1. HfMnNiZn2Ge4 in Cmcm: DFT (r2SCAN) unit-cell volume (72 atoms) 1119 Å³
2. ScTa3Ru4 in P4/mmm: PET-OMat-S (machine-learned potential) unit-cell volume 128.1 Å³, number of formula units Z 1
3. chalcopyrite CdSnAs2 in I-42d: rev-vdW-DF2 unit-cell volume (Z = 4) 460.3 Å³
4. Ni4ZrTi2Si4 in Immm: DFT (r2SCAN) unit-cell volume (22 atoms) 289.9 Å³
5. Al2Ga3InN6 in P3m1: OFR2 unit-cell volume (Z = 1) 140.9 Å³, volume per atom 11.74 Å³
6. HfNiS2 in P3m1: DFT (r2SCAN) unit-cell volume 66.88 Å³, number of atoms in the cell 4
7. GaRuLa in P4/nmm: DFT (r2SCAN) unit-cell volume 137.5 Å³, number of atoms in the cell 6
8. TiCaN2 in I-42d: MACE-MPA-0 (machine-learned potential) unit-cell volume (16 atoms) 236.6 Å³
9. Cr2AlB2 in Cmmm: SevenNet-l3i5 (machine-learned potential) unit-cell volume (Z = 2) 95.02 Å³
10. Cs2Ba5Au11Sn2 in R-3m: DFT (PBE) unit-cell volume (hexagonal axes, Z = 3) 1976 Å³, volume per atom 32.94 Å³
11. r-boron nitride: DFT (LDA) unit-cell volume (hexagonal axes) 51.52 Å³, number of formula units Z 3
12. Sn2HfSiO8 in Cmm2: MACE-MPA-0 (machine-learned potential) unit-cell volume 271.2 Å³, number of atoms in the cell 24
13. Cu5CoPdMn in Pmm2: DFT (PBEsol) unit-cell volume (8 atoms) 95.04 Å³, volume per atom 11.88 Å³
14. WNi in R-3m: EAM (force field) unit-cell volume (hexagonal axes) 86.34 Å³, number of atoms in the cell 6
15. Cr2S3 in R3: DFT (r2SCAN) unit-cell volume (hexagonal axes) 1007 Å³, number of atoms in the cell 60, volume per atom 16.79 Å³
16. V2NaCl8 in C2/m: r2SCAN+U+rVV10 unit-cell volume (Z = 2) 616.9 Å³, volume per atom 28.04 Å³